DFT results

crystal & space group & theory & result \\
\hline
YV2Co2 & I4/mmm & DFT-r2SCAN & unscreened plasma energy of free electrons 4.33 eV; least unscreened plasma energy over polarisations 3.97 eV; lowest plasmon 15.56 eV; sunlight absorbed by an opaque piece 44 %; daylight through a 10 nm film 19 %; width of hyperbolic range 0.00 eV \\
Ru$_4$Ta$_3$Mg & #47 & DFT-r2SCAN & unscreened plasma energy of free electrons 3.59 eV; least unscreened plasma energy over polarisations 2.73 eV; lowest plasmon 16.62 eV; sunlight absorbed by an opaque piece 46 %; daylight through a 10 nm film 16 %; width of hyperbolic range 0.00 eV \\
Al$_2$PtIrLa & #129 & DFT-r2SCAN & unscreened plasma energy of free electrons 3.92 eV; least unscreened plasma energy over polarisations 3.22 eV; lowest plasmon 14.32 eV; plasmonic quality −ε1/ε2 at 633 nm 0.11; sunlight absorbed by an opaque piece 43 %; daylight through a 10 nm film 26 % \\
Al$_7$Ba$_2$Si & #115 & DFT-r2SCAN & unscreened plasma energy of free electrons 4.28 eV; least unscreened plasma energy over polarisations 1.37 eV; lowest plasmon 12.12 eV; sunlight absorbed by an opaque piece 39 %; daylight through a 10 nm film 14 %; width of hyperbolic range 0.03 eV \\
Pt$_2$RhY & #123 & DFT-r2SCAN & unscreened plasma energy of free electrons 5.59 eV; least unscreened plasma energy over polarisations 5.49 eV; lowest plasmon 13.01 eV; plasmonic quality −ε1/ε2 at 633 nm 0.23; sunlight absorbed by an opaque piece 40 %; daylight through a 10 nm film 26 % \\
InZn$_2$Pd$_5$ & #139 & DFT-r2SCAN & unscreened plasma energy of free electrons 5.38 eV; least unscreened plasma energy over polarisations 5.19 eV; plasmonic quality −ε1/ε2 at 633 nm 0.46; sunlight absorbed by an opaque piece 35 %; daylight through a 10 nm film 26 %; width of hyperbolic range 0.00 eV \\
YRhZn & Cmcm & DFT-r2SCAN & unscreened plasma energy of free electrons 4.19 eV; least unscreened plasma energy over polarisations 3.32 eV; lowest plasmon 13.11 eV; sunlight absorbed by an opaque piece 42 %; daylight through a 10 nm film 30 %; width of hyperbolic range 0.00 eV \\
Pt$_2$Te & #63 & r2SCAN+rVV10 & unscreened plasma energy of free electrons 3.63 eV; least unscreened plasma energy over polarisations 2.86 eV; lowest plasmon 14.31 eV; plasmonic quality −ε1/ε2 at 633 nm 0.18; sunlight absorbed by an opaque piece 39 %; daylight through a 10 nm film 24 % \\
Ru2PdGa4 & I4/mmm & DFT-r2SCAN & unscreened plasma energy of free electrons 4.85 eV; least unscreened plasma energy over polarisations 4.49 eV; lowest plasmon 18.47 eV; plasmonic quality −ε1/ε2 at 633 nm 0.16; sunlight absorbed by an opaque piece 44 %; daylight through a 10 nm film 40 % \\
FeNb$_2$B$_2$ & #65 & DFT-r2SCAN & unscreened plasma energy of free electrons 3.37 eV; least unscreened plasma energy over polarisations 3.00 eV; lowest plasmon 21.86 eV; sunlight absorbed by an opaque piece 45 %; daylight through a 10 nm film 21 %; width of hyperbolic range 0.00 eV \\
Pt$_3$Ca$_2$GeSi$_4$ & #115 & DFT-r2SCAN & unscreened plasma energy of free electrons 4.90 eV; least unscreened plasma energy over polarisations 2.43 eV; lowest plasmon 17.26 eV; plasmonic quality −ε1/ε2 at 633 nm 0.32; sunlight absorbed by an opaque piece 38 %; daylight through a 10 nm film 31 % \\
Ga$_2$Zn$_3$Ag$_2$ & #12 & DFT-r2SCAN & unscreened plasma energy of free electrons 8.07 eV; least unscreened plasma energy over polarisations 6.07 eV; lowest plasmon 11.77 eV; plasmonic quality −ε1/ε2 at 633 nm 1.1; sunlight absorbed by an opaque piece 18 %; daylight through a 10 nm film 17 % \\
Sr2Ir3CuGe4 & P-4m2 & DFT-r2SCAN & unscreened plasma energy of free electrons 3.96 eV; least unscreened plasma energy over polarisations 2.32 eV; lowest plasmon 15.30 eV; plasmonic quality −ε1/ε2 at 633 nm 0.78; sunlight absorbed by an opaque piece 36 %; daylight through a 10 nm film 38 % \\
ZnCa$_2$Sr & #99 & DFT-r2SCAN & unscreened plasma energy of free electrons 3.83 eV; least unscreened plasma energy over polarisations 3.73 eV; lowest plasmon 9.22 eV; plasmonic quality −ε1/ε2 at 633 nm 1.9; sunlight absorbed by an opaque piece 29 %; daylight through a 10 nm film 63 % \\
Rh$_4$TiLa$_2$As$_3$ & #115 & DFT-r2SCAN & unscreened plasma energy of free electrons 1.93 eV; least unscreened plasma energy over polarisations 1.84 eV; lowest plasmon 15.05 eV; sunlight absorbed by an opaque piece 52 %; daylight through a 10 nm film 26 %; width of hyperbolic range 0.00 eV \\
Zr$_3$Sc & #25 & DFT-r2SCAN & unscreened plasma energy of free electrons 3.04 eV; least unscreened plasma energy over polarisations 2.39 eV; lowest plasmon 7.23 eV; sunlight absorbed by an opaque piece 39 %; daylight through a 10 nm film 17 %; width of hyperbolic range 0.00 eV \\
AgIrBr6 & C2/m & r2SCAN+rVV10 & unscreened plasma energy of free electrons 1.31 eV; least unscreened plasma energy over polarisations 0.50 eV; lowest plasmon 1.84 eV; width of clear window above plasmon 0.27 eV; sunlight absorbed by an opaque piece 73 %; daylight through a 10 nm film 85 % \\
AgPdYLa & #38 & DFT-r2SCAN & unscreened plasma energy of free electrons 3.82 eV; least unscreened plasma energy over polarisations 3.16 eV; lowest plasmon 6.85 eV; plasmonic quality −ε1/ε2 at 633 nm 0.10; sunlight absorbed by an opaque piece 42 %; daylight through a 10 nm film 36 % \\
GaAu$_3$Sc$_4$ & #166 & DFT-r2SCAN & unscreened plasma energy of free electrons 4.38 eV; least unscreened plasma energy over polarisations 3.81 eV; lowest plasmon 12.39 eV; sunlight absorbed by an opaque piece 46 %; daylight through a 10 nm film 36 %; width of hyperbolic range 0.00 eV \\